{"formula": "K1 O8 W2 Y1", "sg": "C2/c", "xc": "r2SCAN", "elastic stiffness constant C44 [GPa]": 60.5, "elastic stiffness constant C55 [GPa]": 57.8, "elastic stiffness constant C66 [GPa]": 37.2, "elastic stiffness constant C15 [GPa]": -2.4, "elastic stiffness constant C25 [GPa]": 10.5, "elastic stiffness constant C35 [GPa]": 21.7}